crystal  space group  method  result
HBO2  P1  r2SCAN+rVV10  net magnetic moment 0.00 μB per formula unit
monoclinic La₂SnTe₃  P2₁/m  HSEsol  magnetic moment per formula unit 0.00 μB